At the r²SCAN+U, at 300 K with vibrations level, Cr4SiSe8 in F-43m shows a volume at 300 K with vibrations by r2SCAN+U of 22.22 Å³ per atom.